The (011) surface of MgRuO4 (space group Pnc2) (ending in O over Mg) was studied in DFT-r2SCAN, where its vacuum work function equals 6.1 eV. Within DFT-r2SCAN, the (102) face of keutschite (AgCu2AsS4) (outermost layer S, subsurface AgCu2AsS2) is found to have a vacuum work function of 5.8 eV. the (001) In2GeTe3 surface (space group Immm) was studied in DFT-r2SCAN, where its vacuum work function equals 4.5 eV. the (100) CaPd4Ag surface (space group F-43m) (outermost layer 2 Pd, subsurface Ca) was studied in DFT-r2SCAN, where its vacuum work function equals 4.3 eV. Within DFT-r2SCAN, the (001) surface of V6CrMn (space group Amm2) (ending in V2Mn over V) is found to have a vacuum work function of 4.5 eV. Within DFT-r2SCAN, the (101) ErNiGeSi2 surface (space group Cmmm) (spin polarization neglected) is found to have a vacuum work function of 4.0 eV. Within DFT-r2SCAN, the (010) Pd5Ge surface (space group C2/m) (outermost layer Pd5Ge, subsurface Pd5Ge) is found to have a vacuum work function of 4.9 eV. the (100) La4Ge7 surface (space group C222_1) was studied in DFT-r2SCAN, where its vacuum work function equals 3.5 eV. the (011) Nb3B4 surface (space group Immm) (outermost layer half a layer of Nb, subsurface Nb and B) was studied in DFT-r2SCAN, where its vacuum work function equals 3.7 eV. When Nb3B4 (Immm) is measured, the work function is 3.88 eV (extrapolated to 0 K from linear high-temperature dependence). Within DFT-r2SCAN, the (10-11) ScIr3Si7 surface (space group R-3c) (outermost layer IrSi, subsurface Sc) is found to have a vacuum work function of 4.5 eV. Within r2SCAN+rVV10, the (311) surface of rock-salt GaTe (space group Fm-3m) is found to have a vacuum work function of 4.9 eV. Within DFT-r2SCAN, the (211) surface of Rh4Zn3Sb (space group Im-3m) is found to have a vacuum work function of 4.6 eV.